Computed values

Q: What does r2SCAN+rVV10 give for the (100) surface of C6H8KN5O2 in C2/c (ending in H over H and H, from the bulk band edges)?
A: The CBM depth below vacuum is 1.99 eV.

Q: What does r²SCAN give for MgInAlSe4 in I-4 (+1.5% biaxial strain in the (110) plane)?
A: The lowest Γ-point phonon frequency excluding acoustic modes (imaginary reported as negative) is 69.32 cm^-1, the relative permittivity εr (electronic contribution, averaged over directions) is 5.279 and the mean long-wavelength refractive index is 2.297.

Q: What does r2SCAN+rVV10 with HSE06 band edges give for I41/a NbO2(100) on Pm-3m Na3OCl(110)?
A: The VBM of NbO2 relative to Na3OCl is 1.62 eV and the CBM of NbO2 relative to Na3OCl is -0.52 eV.

Q: What does r2SCAN0 give for Mo2BC in Cmcm?
A: The stiffness matrix element C33 is 662 GPa, the stiffness matrix element C44 is 195 GPa and the stiffness matrix element C66 is 207 GPa.